Calculated properties

r²SCAN+rVV10 run on Cu2GeTe2Se (space group Imm2) finished: mass density = 6.00 g/cm³, energy relative to the most stable decomposition products = 30 meV atom⁻¹, E_coh = 3.48 eV atom⁻¹, DOS at the Fermi level = 0.20 per eV per atom
r²SCAN with HSE06 band edges run on YCu₂/c-BN (110) interface (remark: this method failed its lab check) finished: ΦBn = 2.53 eV, ΦBp = 3.25 eV
r²SCAN+rVV10 run on Hf₀.₈₅Ta₀.₀₉Si₀.₀₆O₂.₀₄ glass (remark: a learned potential made the glass; this method failed its lab check; its conductivities tend to be low) finished: κAF at 300 K = 0.844 W/(m K), thermal diffusivity α at 300 K = 0.334 mm²/s
PBEsol run on RhSn2 (space group Fm-3m) finished: Debye temperature from elastic constants = 237.4 K
r²SCAN run on Ta₄MnSi (space group P4/mcc) finished: N_5d(EF) of Ta in states/(eV·Ta atom) = 0.81, N_3d(EF) of Mn in states/(eV·Mn atom) = 0.70, N_3p(EF) of Si in states/(eV·Si atom) = 0.12
r²SCAN run on CuMg₂GaSe₄ (space group I4̄2m) finished: CBM shift per unit temperature at 300 K excluding lattice expansion = -0.23 meV/K, conduction band edge shift due to zero-point motion in a fixed cell = -33 meV, phonon-induced CBM shift at T = 300 K in a fixed cell = -84 meV
HSE06 run on C₆H₄AgN₃O₃ (space group P2₁/c) finished: calculated band gap Eg = 3.69 eV
r²SCAN run on USbS (space group P4/nmm) finished: U–S nearest-neighbor distance = 2.84 Å, shortest Sb–Sb distance = 2.92 Å
r²SCAN+rVV10 run on Mn₂InTiTe₅ (space group Cmcm) finished: calculated band gap Eg = 0.00 eV
r²SCAN run on YMnNi₂As₂ (space group P3̄m1) finished: energy relative to the most stable decomposition products = 44 meV atom⁻¹, DOS at the Fermi level = 0.47 per eV per atom
Meep, on r²SCAN run on Ti8GeSi7 (space group P-1) finished: wire-grid polarizer extinction ratio at 365 nm = 26.5 dB, wire-grid transmission for the passed polarisation at 365 nm = 65 %
r²SCAN with HSE06 band edges run on BaSr₄Au₂O₈ (space group I4/mmm), missing Ba atom (remark: further charges may be stable) finished: no. of unpaired e⁻ (charge -1) = 1, no. of unpaired e⁻ (charge -2) = 0.00
r²SCAN+U shifted to the HSE06 gap run on Li₂FeV(PO₄)₂(OH)₂ (space group P1̄) finished: long-wavelength refractive index = 1.78, ε_inf = 3.15, refractive index at 589 nm = 1.83, static electronic birefringence = 0.033, birefringence at a wavelength of 589 nm = 0.054, optical absorption edge at 1 μm⁻¹ (direct transitions only) = 2.74 eV
r²SCAN run on NbZnGa (space group Amm2) finished: niobium 4d occupation number per atom = 4.5, centre of gravity of the occupied Nb 4d states with respect to the Fermi energy = -1.88 eV, zinc 3d occupation number per atom = 9.9, centre of gravity of the occupied Zn 3d states with respect to the Fermi energy = -7.74 eV, gallium 4s occupation number per atom = 1.0, centre of gravity of the occupied Ga 4s states with respect to the Fermi energy = -7.64 eV
r²SCAN+rVV10 run on HgPuI3 (space group P-1) finished: energy above the hull (EAH) = 109 meV atom⁻¹, E_coh = 2.78 eV atom⁻¹, mass density = 5.85 g/cm³, spin-orbit-corrected formation energy per atom = -0.975 eV atom⁻¹
r²SCAN+rVV10 shifted to the HSE06 gap run on GeAsP (space group P1) finished: calculated offset of the absorption onset above the band gap = 0.48 eV, optical absorption edge at 10 μm⁻¹ (direct transitions only) = 1.75 eV, α_direct at λ = 589 nm = 19 per μm, maximum theoretical PV efficiency for a 0.5-micrometer-thick absorber (direct absorption only) = 15.2 %
r²SCAN run on MgRuGa (space group Pmmm) finished: ruthenium 4d occupation number per atom = 7.7, centre of gravity of the occupied Ru 4d states with respect to the Fermi energy = -2.15 eV, gallium 4s occupation number per atom = 1.2, centre of gravity of the occupied Ga 4s states with respect to the Fermi energy = -6.61 eV, gallium 4p occupation number per atom = 2.3, centre of gravity of the occupied Ga 4p states with respect to the Fermi energy = -3.08 eV
r²SCAN run on TlHg2PdF8 (space group P-1) finished: energy above the hull (EAH) = 73 meV atom⁻¹, E_coh = 2.77 eV atom⁻¹, mass density = 7.41 g/cm³, spin-orbit-corrected formation energy per atom = -1.575 eV atom⁻¹
PET-MAD, harmonic, on a structure that the potential relaxed and DFT didn't run on CuTiO₂ (space group Pmma) finished: MLIP-predicted lowest ω_opt(Γ) (< 0 if imaginary) = 12 1/cm, ω_max(Γ) (MLIP, no LO-TO splitting) = 731 1/cm, lowest phonon frequency at cell-doubling wavevectors from a machine-learning potential (negative if imaginary) = 6 1/cm, frequency of the most unstable phonon mode with a machine-learned interatomic potential (negative, or 0 if all modes are stable) = 0 1/cm, highest phonon wavenumber calculated with a machine-learning force field = 802 1/cm, average vibrational frequency calculated with a machine-learned force field = 319 1/cm
r²SCAN run on TaIr2 (space group Cmmm) finished: bare plasma frequency ωpl = 3.71 eV, r.m.s. Fermi speed = 4.35 ×10⁵ m/s, ρλ = 17.3 ×10⁻¹⁶ Ω m², ωp,min = 2.66 eV, maximum Drude plasma frequency = 4.47 eV, best-axis ρλ = 12.0 ×10⁻¹⁶ Ω m²
r²SCAN run on FeRhAl2 (space group I4/mmm) finished: N_3d(EF) of Fe in states/(eV·Fe atom) = 0.35, N_4d(EF) of Rh in states/(eV·Rh atom) = 0.24, N_3p(EF) of Al in states/(eV·Al atom) = 0.12
r²SCAN run on AuRhS₂ (space group R3̄m) finished: frequency of the strongest IR mode = 384 1/cm, IIR of the strongest band = 12.6 km/mol, combined IR intensity of all vibrational modes = 31.7 km/mol, largest ωLO among the polar modes = 412 1/cm
r²SCAN with HSE06 band edges run on Sr8PtSi2O14 (space group C2), Al on Si's site (remark: further charges may be stable) finished: (0/−) defect level above the top of the valence band = 0.98 eV, (0/−) defect level below the bottom of the conduction band = 3.05 eV
r²SCAN+rVV10 run on Na3Sr2EuBiP2 (space group Amm2) finished: NV (300 K) = 3.1e+20 cm⁻³, E(VB) − E(VB−1) in the spin channel of the valence-band maximum = 0.00 eV, splitting between the highest spin-up and highest spin-down valence states = 0.76 eV